TaZn5 [Cmmm]
functional: DFT (r2SCAN)
cell volume V (Z = 2): 174.7 Å³

CsMnCl4 [P4/mmm]
functional: r²SCAN+U+rVV10
cell volume V: 177.4 Å³
number of formula units Z: 1
volume per atom: 29.57 Å³

hexagonal GdCl3
functional: PET-OMat-S (machine-learned potential)
cell volume V (Z = 2): 202.8 Å³

In5GaSb5As [P3m1]
functional: DFT (r2SCAN)
cell volume V (12 atoms): 396.7 Å³
volume per atom: 33.06 Å³